First-principles data

We ran PET-OMAD-S (machine-learned potential) on CuPt-ordered In2PAs (R3m) and found that its wavenumber of the lowest-lying optical phonon at the Brillouin zone centre (negative if imaginary) is 46.45 cm^-1, its mean linear thermal expansivity at 300 K is 5.483 ×10⁻⁶ K⁻¹, its thermodynamic Grüneisen parameter γth at 300 K is 0.670, its constant-pressure heat capacity at 300 K is 93.24 J/(mol K) and its absolute entropy at 298.15 K is 141.76 J/(mol K).

In the lab, FeS2 (Pa-3) shows a linear thermal expansion coefficient of 8.78 10⁻⁶/K (cubic, 298 K, X-ray camera), a Grüneisen parameter of 1.47 (298 K, from measured expansion, compressibility, heat capacity), a heat capacity of 62.17 J/(mol K) (298 K) and a standard entropy of 52.93 J/(mol K) (298 K). When pyrite FeS2 (Pa-3, #205) is calculated with PBEsol, the wavenumber of the lowest-lying optical phonon at the Brillouin zone centre (negative if imaginary) is 222.0 cm^-1, the mean linear thermal expansivity at 300 K is 7.216 ×10⁻⁶ K⁻¹, the thermodynamic Grüneisen parameter γth at 300 K is 1.499, the constant-pressure heat capacity at 300 K is 60.78 J/(mol K) and the absolute entropy at 298.15 K is 49.77 J/(mol K).

When La2AsP (P4/mmm, #123) is calculated with PBEsol, the mean linear thermal expansivity at 300 K is 9.460 ×10⁻⁶ K⁻¹, the thermodynamic Grüneisen parameter γth at 300 K is 1.477, the constant-pressure heat capacity at 300 K is 96.60 J/(mol K) and the absolute entropy at 298.15 K is 144.12 J/(mol K).

When delta′-LiAl3 (Pm-3m, #221) is calculated with PBEsol, quasi-harmonic to first order, at constant pressure, with the electrons' part, if any, the constant-pressure heat capacity at 300 K calculated with PBEsol is 92.4 J/(mol K).

We ran PET-OMAD-S (machine-learned potential) on NaAlSi (P4/nmm, #129) (under an applied pressure of 2 GPa) and found that its absolute entropy at 298.15 K is 81.24 J/(mol K).

When Lu4NiGa12 (Im-3m, #229) is calculated with PBEsol, quasi-harmonic to first order, at constant pressure, with the electrons' part, if any, the constant-pressure heat capacity at 300 K calculated with PBEsol is 422 J/(mol K).

When Ti5SiSb2 (I4/mcm, #140) (double counting: fixed, kelvin: 600) is calculated with PBEsol+DMFT at 600 K with a fixed double counting, the proportion of states on the magnetic ions at the poorer edge of the DMFT band gap, defined as 0 if the gap is absent or set by a broad band is 0.0 % and the electronic heat capacity coefficient by DMFT is 20.0 mJ/(mol K²).

We ran PBEsol on LiRhAl2 (Fm-3m, #225) and found that its wavenumber of the lowest-lying optical phonon at the Brillouin zone centre (negative if imaginary) is 215.7 cm^-1, its mean linear thermal expansivity at 300 K is 11.47 ×10⁻⁶ K⁻¹, its thermodynamic Grüneisen parameter γth at 300 K is 1.653, its constant-pressure heat capacity at 300 K is 87.96 J/(mol K) and its absolute entropy at 298.15 K is 94.68 J/(mol K).